- CdSrI$_{3}$ (0001) [R$\bar{3}$, no. 148]: HSE06, with the vacuum from r2SCAN+rVV10 surface IP_HSE06 5.41 eV, EA (HSE06, most stable surface) 3.09 eV